DFT results

Formula  Space group  Case  Theory  Result  measured
3C-SiC  F-43m  -1% uniaxial strain along [110]  LDA  calculated electronic band gap 1.25 eV  unstrained SiC (3C, F-43m): band gap = 2.4 eV (300 K)
Y3Pt4Al7  Immm  -  r2SCAN  calculated density 7.95 g/cm^3; cohesive energy E_c 5.33 eV atom⁻¹; electronic density of states at the Fermi level N(E_F) 0.361 per eV per atom  -
WMo2  I4/mmm  -  PBEsol  mean density of states in a window of roughly ±0.2 eV centred on E_F 0.560 states/eV per atom; mean magnitude of the group velocity on the Fermi surface 7.257 10⁵ m/s; orientationally averaged unscreened plasma frequency 8.166 eV; unscreened plasma energy in the basal plane 8.169 eV; ħω_p,c 8.159 eV; product of resistivity and electron mean free path, averaged over directions 6.684 10⁻¹⁶ Ω m²  -
zinc molybdate  Fd-3m  -  r2SCAN, of the electrons alone, at long wavelengths  RI 1.961; refractive index anisotropy (Δn) 0.000  -